With r2SCAN+rVV10, we obtain for Ag₂SeBr₅ (space group Cmcm) a ΔE_hull of 67 meV per atom, a cohesive energy (E_coh) of 2.28 eV atom⁻¹, a N(E_F) of 0.06 per eV per atom, a bare linear specific-heat coefficient γ_b of 1.20 mJ/(mol K²) and a calculated density of 5.10 g/cm³. Calculations on SrLaMn2O6 (space group Imm2) with r2SCAN+U yield a ΔE_hull of 0.0 meV per atom, a N(E_F) of 0.11 per eV per atom, a bare linear specific-heat coefficient γ_b of 2.5 mJ/(mol K²) and a calculated density of 6.23 g/cm³. As measured, La0.5Sr0.5MnO3 (alloy, rhombohedral perovskite, R-3c) has a density of 6.24 g/cm³ (powder XRD Rietveld). Calculations on MgRh₂Sn (space group P4/mmm) with r²SCAN yield a ΔE_hull of 32 meV per atom, a cohesive energy (E_coh) of 4.60 eV atom⁻¹, a N(E_F) of 0.26 per eV per atom, a bare linear specific-heat coefficient γ_b of 2.44 mJ/(mol K²), a calculated density of 9.30 g/cm³ and a SOC-corrected formation energy of -0.631 eV atom⁻¹. Calculations on AlOF (space group P6̄m2) with r2SCAN, harmonic, at constant volume yield a harmonic heat capacity at 298 K by r2SCAN of 51.0 J/(mol K).